r2SCAN gives Sr2AgZn4Si3 (P-4m2) a unit-cell volume (Z = 1) of 194.1 Å³.
AM05 predicts that MgLa2InN (P4/mmm) has a unit-cell volume (5 atoms) of 117.7 Å³.
r2SCAN predicts that Mo2W4NbTa (P-4m2) has a unit-cell volume of 129.9 Å³, a number of formula units Z of 1 and a volume per atom of 16.24 Å³.
vdW-DF-cx predicts that WAl6Ca4O16 (I-43m) has a unit-cell volume of 826.2 Å³ and a number of formula units Z of 2.
r2SCAN predicts that PbSi4O9 (C2) has a unit-cell volume of 311.5 Å³, a number of atoms in the cell of 28 and a volume per atom of 11.12 Å³.
PBEsol predicts that Al2Sr2O5 (C2/m) has a unit-cell volume of 227.7 Å³ and a number of atoms in the cell of 18.
rev-vdW-DF2 gives defect chalcopyrite zinc aluminum selenide a unit-cell volume of 339.8 Å³, a number of formula units Z of 2 and a volume per atom of 24.27 Å³.
Stillinger-Weber (force field) predicts that Hg2Cd2SeS3 (C2) has a unit-cell volume of 410.9 Å³ and a number of formula units Z of 2.